DFT results

AlIrNiMn (F-43m) by DFT-r2SCAN -> abs(m_spin) on Mn (SOC) 3.70 Bohr magnetons, abs(m_spin) on Ni (SOC) 0.88 Bohr magnetons, abs(m_spin) on Ir (SOC) 0.42 Bohr magnetons, net spin magnetisation including spin-orbit coupling 4.96 μB per formula unit
SnNi₂Zr₂ (P4₂/mnm) by DFT-r2SCAN -> ω_max 252 1/cm, phonon band center 154 1/cm, TD derived from the average phonon frequency 296 K, largest frequency gap in the phonon band structure 23 1/cm, zero-point vibrational energy 28.7 meV per atom, specific heat at constant volume at 298 K 0.284 J g⁻¹ K⁻¹